First-principles data

C<sub>6</sub>H<sub>6</sub>O<sub>4</sub> [P2<sub>1</sub>]; rVV10; unit-cell volume 293.1 Å³; number of formula units Z 2
Ir-Ni-Ru-Cu compound Ir<sub>2</sub>NiRu<sub>5</sub>Cu<sub>4</sub> [Cm]; HSE06 hybrid DFT; unit cell volume 310.6 Å³; number of atoms in the cell 24
gold gallium telluride (Au<sub>2</sub>GaTe<sub>3</sub>) [Cc]; r2SCAN+rVV10; volume of the unit cell (24 atoms) 707.5 Å³
TbAsO4 [I41/amd]; r2SCAN meta-GGA; conventional cell volume (24 atoms) 317.3 Å³
calcium titanium bromide (CaTiBr<sub>6</sub>) [C2]; rev-vdW-DF2; volume of the conventional unit cell 496.8 Å³; number of atoms in the cell 16
cerium nickel germanide (CeNiGe<sub>3</sub>) [Fmm2]; DFT (PBEsol); cell volume V (Z = 4) 354.9 Å³; volume per atom 17.75 Å³
Gd-Pd-Al compound Gd<sub>6</sub>PdAl<sub>3</sub> [Immm]; r2SCAN meta-GGA; volume of the unit cell 1066 Å³; number of formula units Z 4
potassium uranium oxide (KU<sub>3</sub>O<sub>9</sub>) [P6/mmm]; r2SCAN meta-GGA; unit cell volume 233.3 Å³; number of atoms in the cell 13
SiGe<sub>5</sub> [I-4m2]; DFT-LDA; conventional cell volume (12 atoms) 256.8 Å³
Nb-V-W compound Nb<sub>2</sub>VW<sub>9</sub> [Immm]; r2SCAN+SOC; unit cell volume 383.3 Å³; number of atoms in the cell 24; volume per atom 15.97 Å³
lanthanum palladium copper oxide (La<sub>4</sub>PdCuO<sub>8</sub>) [C2/m]; DFT (PBE); volume of the conventional unit cell 432.9 Å³; number of formula units Z 2; volume per atom 15.46 Å³
ordered RbTe<sub>0.75</sub>Se<sub>0.25</sub> [Pm]; r2SCAN meta-GGA; unit cell volume 310.9 Å³; number of atoms in the cell 8